Computed values

InGaAl2P2Sb2 in P2, +2.4% biaxial strain in the (001) plane; HSE06 hybrid DFT; distance from indium to the furthest atom in its first coordination sphere 2.762 Å; perpendicular strain ε_⊥ along the (001) normal -2.309 %